Calculated properties

Co2NiPt3 (P1) by r2SCAN meta-GGA (remark: another spin order may be lower) -> total spin moment 5.74 μB per formula unit
Mg4MnN8Ta3 (R-3m) by r2SCAN meta-GGA -> magnetic moment 4.5 μB per formula unit
InN3Sc4 (P63/mmc) by DFT (PBEsol) -> total spin moment 0.00 μB/formula unit
PSi (P63/mmc) by HSE06+D3 -> total magnetic moment 0.00 μB per formula unit
O2TlY (R-3m) by r2SCAN+rVV10 -> magnetic moment 0.00 μB per formula unit
diaboleite (Cl2CuH4O4Pb2) by r2SCAN+U+rVV10 -> magnetic moment per formula unit 0.00 μB
Li2Pb3Pd3 (P63/mcm) by r2SCAN meta-GGA -> net moment per formula unit 0.00 μB
CuMg14MnO16 (P4/mmm) by DFT (PBE) -> magnetic moment per formula unit 4.60 μB
In9Ni2Rb (P6/mmm) by r2SCAN+rVV10 -> magnetic moment 0.00 μB/formula unit
CoN2W (P63/mmc) by r2SCAN meta-GGA -> net magnetic moment 0.00 μB/formula unit
CoCuIn2Se5 (Cmcm) by r2SCAN+rVV10 -> net moment 0.00 μB/formula unit
Al6Ni5O14 (P-1) by r2SCAN meta-GGA (remark: the magnetic order is undecided) -> net moment 2.0 μB/formula unit